We ran r2SCAN+U on Sr4Fe4O11 (space group Cmmm) and found that its B/G ratio is 1.80, its longitudinal sound velocity vL is 6.96 km/s, its transverse elastic wave velocity vt is 3.93 km/s, its average sound velocity is 4.37 km/s, its θ_Debye is 565 K and its κL,min is 1.6 W/m-K. When tetragonal Ca2CuPd3Sb4 (space group P-4m2, No. 115) is calculated with r²SCAN, the plasma energy ħω_p is 4.03 eV, the rms Fermi velocity ⟨v_F²⟩^(1/2) is 6.38 ×10⁵ m/s, the figure of merit ρ0λ is 20.5 ×10⁻¹⁶ Ω m², the ωp,min is 3.53 eV, the maximum plasma frequency is 4.25 eV and the ρλ along the most favorable axis is 18.2 ×10⁻¹⁶ Ω m². When hexagonal Ba3Fe2O9Pt (space group P63mc, No. 186) is calculated with r2SCAN+U, the single-axis rms displacement u_rms (Ba, 0 K) is 0.035 Å, the single-axis rms displacement u_rms (Fe, 0 K) is 0.037 Å, the single-axis rms displacement u_rms (Pt, 0 K) is 0.025 Å and the single-axis rms displacement u_rms (O, 0 K) is 0.060 Å. We ran r2SCAN shifted to the HSE06 gap on rhombohedral F4HLi5 (space group R-3m, No. 166) and found that its static refractive index n(0) is 1.47, its high-frequency dielectric constant is 2.17, its RI at 589 nm is 1.49, its double refraction at long wavelengths is 0.025, its birefringence at a wavelength of 589 nm is 0.029 and its Vd is 57. When tetragonal ordered Na0.4Li1.6O (space group I4/mmm, No. 139) is calculated with evGW0, the calculated electronic band gap is 7.90 eV. We ran r2SCAN+rVV10 on orthorhombic BaMgPSbSr (010) (space group Cmc21, No. 36) (Ba-terminated, with P beneath, from the bulk band edges) and found that its E_vac − E_VBM is 2.16 eV. When tetragonal BCaNRu (space group P4/nmm, No. 129) is calculated with r²SCAN, the EFG tensor eigenvalue Vzz for N is -2.20 ×10²¹ V/m², the electric field gradient asymmetry η at the nitrogen nucleus is 0.00, the absolute value of the nuclear quadrupole coupling constant of nitrogen is 1.09 MHz and the maximum nitrogen nuclear quadrupole resonance (NQR) frequency is 0.816 MHz. When FeSi2 (space group P4/mmm) is calculated with r²SCAN, the first moment of the normalized iron partial phonon density of states is 250 cm⁻¹ and the first moment of the normalized silicon partial phonon density of states is 330 cm⁻¹. When triclinic Ag3Au4Sn2 (space group P-1, No. 2) is calculated with r²SCAN, the σ_abs/V for a small spherical nanoparticle in water at λ = 400–700 nm is 15 μm²/μm³ and the σ_abs/V for a small spherical nanoparticle in water at λ = 700–1350 nm is 2.7 μm²/μm³. When the (11-1) surface of CsGaTe2 (space group C2/c) (ending in Cs over Te and Cs2Te2) is calculated with r2SCAN+rVV10, the γ_surf is 0.38 J/m2. We ran HSE06 on orthorhombic Ag2AsRbS4 (space group I222, No. 23) and found that its calculated direct gap Eg^dir is 1.72 eV. When Bi8Se9 (space group R-3m) (at 300 K) is calculated with r2SCAN+rVV10 (remark: metallic, and in good metals electrons carry most of the heat; the lattice part leaves out scattering by electrons, so may be too high), the lattice thermal conductivity (kL) is 1.6 W/m-K, the isotopically pure lattice thermal conductivity is 1.6 W/m-K, the lattice thermal conductivity of a polycrystal with 100 nm grains is 1.4 W/m-K, the lattice component of thermal diffusivity is 1.2 mm²/s, the CV is 1.36 MJ/(m³ K) and the heat-capacity-weighted relative anharmonic linewidth (% of phonon frequency) is 3.6. We ran r2SCAN+U on rhombohedral Ca4NiO6 (space group R-3c, No. 167) and found that its absolute value of the nuclear quadrupole coupling constant of oxygen is 7.51 MHz and its maximum oxygen nuclear quadrupole resonance (NQR) frequency is 2.24 MHz. We ran r²SCAN on rhombohedral Co3GaSc2 (space group R-3m, No. 166) (under uniaxial strain of +1% in the [1-100] direction) and found that its calculated electronic band gap is 0.00 eV. When monoclinic CoS4Zr2 (100) (space group Cm, No. 8) (Co-terminated, with Co and 4 S beneath) is calculated with r²SCAN, the E_vac − EF is 4.28 eV. We ran PET-MAD-S 1.6+D3(BJ) (machine-learned potential) on orthorhombic ordered KNa0.5Li0.5S0.5Se0.5 (space group Pmm2, No. 25) and found that its volume per atom is 24.5 Å3/atom. When interstitial H in SrSn3S4 (space group Pm) (in the growth that favours it most) is calculated with r2SCAN+rVV10 with HSE06 band edges, the formation energy at the VBM for charge state +1 is 1.21 eV and the formation energy at the VBM for charge state -1 is 2.27 eV. When orthorhombic Ca2O5SnZn (space group Cmc21, No. 36) is calculated with r²SCAN, the hull distance is 79 meV per atom, the energy of cohesion is 4.98 eV/atom, the mass per unit volume is 5.03 g cm⁻³ and the formation energy per atom including spin-orbit coupling is -2.406 eV/atom. We ran r²SCAN on V3Fe5 (space group Cmmm) and found that its stiffness coefficient c11 is 256 GPa, its stiffness coefficient c12 is 85.4 GPa, its stiffness coefficient c13 is 86.5 GPa, its stiffness coefficient c22 is 274 GPa, its stiffness coefficient c23 is 65.2 GPa and its stiffness coefficient c33 is 279 GPa. We ran r²SCAN on tetragonal VZn2 (space group I4/mmm, No. 139) and found that its bulk resistivity times mean free path along the axis where the product is largest is 31.7 ×10⁻¹⁶ Ω m². We ran r²SCAN on orthorhombic AgAuMg (space group Imm2, No. 44) and found that its bulk modulus B0 is 93 GPa. We ran r²SCAN on monoclinic Co2Zr5 (space group C2/c, No. 15) and found that its perceptual lightness L* is 80, its redness (a*) is 0.00, its b* coordinate in CIELAB colour space is 2 and its metric chroma C*ab is 2. When monoclinic HfS6Ti (space group Pm, No. 6) is calculated with HSE06, the high-frequency dielectric constant is 7.48, the real part of the refractive index is 2.73, the optical anisotropy Δn is 0.665, the reflectance in the transparent region below the gap is 0.216 and the high-frequency polarizability α∞ is 25.5 Å³ per formula unit. When monoclinic Li2PaSc2Se6 (space group C2/m, No. 12) is calculated with r²SCAN, the magnitude of ms(Pa) with SOC is 0.85 μB and the net spin moment with SOC is 0.93 μB per formula unit.